First-principles data

ScAgZn (P63/mmc, hexagonal) | DFT (r2SCAN) | nearest-neighbour bond length d(Ag–Zn): 2.60 Å | nearest-neighbour bond length d(Sc–Ag): 3.02 Å
Mg3Au2Zn (P4/mmm, tetragonal) | DFT (r2SCAN) | nearest-neighbour bond length d(Mg–Au): 2.80 Å | nearest-neighbour bond length d(Mg–Zn): 2.85 Å